First-principles data

| compound | space group | theory | result | experiment |
|---|---|---|---|---|
| KMnSb | P4/nmm | r2SCAN+rVV10 | energy above hull 0.0 meV/atom; cohesive energy 2.94 eV/atom; density 4.13 g/cm³; formation energy with spin-orbit coupling -0.543 eV/atom | - |
| LaAlSe3 | C2/m | r2SCAN+rVV10 | energy above hull 61 meV/atom; cohesive energy 4.85 eV/atom; density 5.10 g/cm³ | - |
| MgBeS2 | P-4m2 | r²SCAN | energy above hull 104 meV/atom; cohesive energy 4.20 eV/atom; density 2.21 g/cm³ | - |
| KHg2AlSe4 | I222 | r2SCAN+rVV10 | energy above hull 26 meV/atom; cohesive energy 2.89 eV/atom; density 5.69 g/cm³; formation energy with spin-orbit coupling -0.775 eV/atom | - |
| TaCu4Au | F-43m | r²SCAN | energy above hull 40 meV/atom; cohesive energy 4.51 eV/atom; density 13.35 g/cm³; formation energy with spin-orbit coupling -0.030 eV/atom | - |
| C10H28Co2N2O18 | P-1 | r2SCAN+U+rVV10 | energy above hull 164 meV/atom; density 2.04 g/cm³ | - |
| CaRuO3 | Cmcm | r²SCAN | energy above hull 0.0 meV/atom; cohesive energy 5.45 eV/atom; density 5.63 g/cm³ | - |
| double perovskite Sr2YOsO6 | - | r²SCAN | energy above hull 0.0 meV/atom; cohesive energy 6.04 eV/atom; density 6.63 g/cm³; formation energy with spin-orbit coupling -2.755 eV/atom | - |
| BaWO4 | P21/c | r²SCAN | energy above hull 35 meV/atom; cohesive energy 6.40 eV/atom; density 7.18 g/cm³; formation energy with spin-orbit coupling -2.831 eV/atom | BaWO4 (I41/a): formation enthalpy = -407.7 kcal/mol (298 K); BaWO4 (tetragonal, I41/a): density = 6.35 g/cm³ |
| MgSnTeO6 | P-31c | r²SCAN | energy above hull 57 meV/atom; cohesive energy 4.47 eV/atom; density 6.13 g/cm³; formation energy with spin-orbit coupling -1.759 eV/atom | - |
| NH4La(C2O4)2 | P2_1/c | r2SCAN+rVV10 | energy above hull 50 meV/atom; cohesive energy 5.47 eV/atom; density 2.94 g/cm³ | - |
| Tl3Pb2NpS6 | C2/m | r2SCAN+rVV10 | energy above hull 22 meV/atom; cohesive energy 3.91 eV/atom; density 7.45 g/cm³; formation energy with spin-orbit coupling -0.786 eV/atom | - |
| Cu3O2Cl2 | P-1 | r2SCAN+rVV10 | energy above hull 60 meV/atom; cohesive energy 3.70 eV/atom; density 4.73 g/cm³ | - |
| Ca2MnAl2Si3O12(OH) | P2_1/m | r2SCAN+U | energy above hull 0.0 meV/atom; density 3.48 g/cm³ | density = 3.4 g/cm³ (piemontite) |